First-principles data

## CsAc3F10 (cesium actinium fluoride) (space group Fm-3m)
r2SCAN results
phonon entropy Sph(50 K): 67 J/(mol K)
phonon entropy Sph(100 K): 175 J/(mol K)
phonon entropy Sph(200 K): 350 J/(mol K)
phonon entropy Sph(298 K): 473 J/(mol K)
phonon entropy Sph(600 K): 706 J/(mol K)
phonon entropy Sph(1000 K): 882 J/(mol K)